First-principles data

Within r2SCAN+SOC, Mg4AgCu (space group I422) is found to have a unit cell volume (12 atoms) of 229.4 Å³.
ScGaAl2N4 (space group Cmmm) was studied in PBEsol, where its cell volume V equals 149.6 Å³ and its number of formula units Z equals 2.
Fe3Pt7 (space group C2/m) was studied in r2SCAN, where its unit-cell volume equals 583.2 Å³ and its number of formula units Z equals 4.
SrTlB2O6 (space group R-3) was studied in LDA, where its conventional cell volume (hexagonal axes, 30 atoms) equals 375.4 Å³.
Within PBEsol, SrLaAg2Bi2 (space group P-3m1) is found to have a cell volume V of 168.9 Å³ and a number of formula units Z of 1.
Within PBEsol, HfZrMo2N4 (space group C2) is found to have a volume of the unit cell (32 atoms) of 339.5 Å³ and a volume per atom of 10.61 Å³.
Within r2SCAN, BaCd3O4 (space group Cmmm) is found to have a cell volume V (Z = 2) of 286.5 Å³.
BaCoZnP (space group P4/nmm) was studied in r2SCAN+rVV10, where its cell volume V equals 171.5 Å³ and its number of atoms in the cell equals 8.
Within vdW-DF3-opt2, Pt5Ag7 (space group Pm) is found to have a unit cell volume (12 atoms) of 194.8 Å³ and a volume per atom of 16.23 Å³.
Within mBEEF, SrPtCu (space group P-6m2) is found to have a cell volume V of 67.57 Å³ and a number of formula units Z of 1.
BaLa2Hg4 (space group Immm) was studied in r2SCAN, where its unit cell volume equals 432.3 Å³ and its number of atoms in the cell equals 14.
hafnium monocarbide (space group P6_3/mmc) was studied in PBEsol, where its cell volume equals 57.91 Å³, its number of formula units Z equals 2 and its volume per atom equals 14.48 Å³.
GaAlO3 (space group R32) was studied in r2SCAN+rVV10, where its volume of the unit cell (hexagonal axes, 30 atoms) equals 270.6 Å³.
Within PET-OMAD-S (machine-learned potential), CrB-type nickel monoboride is found to have a unit-cell volume (Z = 4) of 62.82 Å³.
Within r2SCANh, V2Mo2O11 (space group P1) is found to have a unit cell volume of 393.0 Å³ and a number of formula units Z of 2.
indium(III) nitride (space group F-43m) was studied in SevenNet-0 (machine-learned potential), where its conventional cell volume (Z = 4) equals 129.5 Å³.